Computed values

We ran HSE06 on a La_Yb center in intermetallic YbRhIn₅ in #123 (1 out of 4) (remark: doubtful) and found that its near-Fermi-level density of states (DOS, window half-width ≈ 0.4 eV) is 0.286 states/eV per atom.
When Nb₂W₂S₇Se in #1 is calculated with rVV10, the near-Fermi-level density of states (DOS, window half-width ≈ 0.4 eV) is 0.525 states/eV per atom.
When a Cd_In center in indium telluride (In₃Te₄) in #215 (1 out of 12) is calculated with N12, the near-Fermi-level density of states (DOS, window half-width ≈ 0.4 eV) is 0.418 states/eV per atom.
When Fe₃Ni₃Sb₂As in #174 is calculated with LDA (remark: not the ground state), the near-Fermi-level density of states (DOS, window half-width ≈ 0.4 eV) is 0.867 states/eV per atom, the spin polarization around the Fermi energy is -43.82 % and the maximum local spin moment is 2.689 Bohr magnetons.
When a Vac_W[0] center in intermetallic WPt₆Ag in #123 (32 atoms per supercell) is calculated with r²SCAN, the near-Fermi-level density of states (DOS, window half-width ≈ 0.4 eV) is 0.776 states/eV per atom.
When CaPd2Ag4 in I4/mmm is calculated with optB86b-vdW, the near-Fermi-level density of states (DOS, window half-width ≈ 0.4 eV) is 0.343 states/eV per atom.
When palladium tin silicide (Pd₅SnSi) in #123 is calculated with r²SCAN, the near-Fermi-level density of states (DOS, window half-width ≈ 0.4 eV) is 0.197 states/eV per atom.
When a Bi_Pt center in L12 Pt₃In in #221 (8.33% Bi doping) is calculated with TM, the near-Fermi-level density of states (DOS, window half-width ≈ 0.4 eV) is 0.370 states/eV per atom.